crystal & symmetry & case & functional & remark & result \\
\hline
Mo$_2$Y$_2$O$_7$ & I4$_1$/a & - & r²SCAN+U & without LO-TO splitting & top optical phonon 741 cm-1 \\
AgNb3O8 & Ibam & Nb vacancy, site 8j at 0.25 0.23 0 & r²SCAN with HSE06 band edges & - & transition level above valence band (-2/-3) 1.38 eV; transition level below conduction band (-2/-3) 1.66 eV; transition level above valence band (-3/-5) 1.56 eV; transition level below conduction band (-3/-5) 1.48 eV \\
stibnite antimony(III) sulfide & Pnma & vanadium replacing Sb (3-fold site), 12.5% V & rVV10 & - & net spin moment of the cell 2 μB; largest spin moment on one atom 1.829 μB \\
tritantalum pentanitride (Ta$_3$N$_5$) & Cmcm & Fe replacing Ta, site 8f at 0 0.13 0.56 & r²SCAN with HSE06 band edges & further charges may be stable & transition level above valence band (-1/-2) 1.23 eV; transition level below conduction band (-1/-2) 1.01 eV \\
La4SbNSe2 & Cmcm & - & r²SCAN+rVV10 & - & reflectance (450 nm) 31 %; reflectance (550 nm) 27 %; reflectance (633 nm) 26 %; reflectance (650 nm) 26 % \\
SnHgAgLiS$_3$Te & Cm & - & r²SCAN+D3(BJ) & doubtful: it includes the strain energy of another functional's geometry & energy relative to the P1 order 43.18 meV/atom \\
IrPdTe$_3$ & Cmc2$_1$ & - & DFT-r2SCAN & - & elastic constant (C11) 174 GPa; elastic constant (C12) 84.5 GPa; elastic constant (C13) 77.2 GPa; elastic constant (C22) 155 GPa; elastic constant (C23) 83.9 GPa; elastic constant (C33) 134 GPa \\
Pt$_3$Co$_2$Rh$_2$Ir & Fmmm & on the lattice of IrRh2Co2Ni3 & SOGGA & - & net moment 0.52 μB/atom \\
ReSi in contact with Ge(100) & - & - & DFT-r2SCAN & - & interface energy 1.54 J/m² \\
In$_2$Ag$_4$CaBa & R$\bar{3}$m & - & DFT-r2SCAN & - & states at the Fermi level 0.58 per eV per atom \\
MoInO$_4$ & Cmmm & - & DFT-HSE06 & - & theoretical band gap 1.95 eV \\
GaNiTa & F$\bar{4}$3m & -2% biaxial strain in the (001) plane & B1WC & - & theoretical band gap 0.52 eV \\
BaAg$_3$Na$_4$F$_{12}$ & Im$\bar{3}$ & - & DFT-r2SCAN & - & volume 14.0 Å³/atom \\
Cd$_2$MgS$_3$ & P$\bar{3}$m1 & - & DFT-PBEsol & - & static permittivity 24.4 \\
AlCoLa$_2$O$_6$ & R$\bar{3}$ & - & r²SCAN+rVV10 & - & volume 10.8 Å³/atom \\
PdRhNi$_2$Ge$_2$ & P4mm & - & DFT-r2SCAN & - & volume 13.2 Å³/atom \\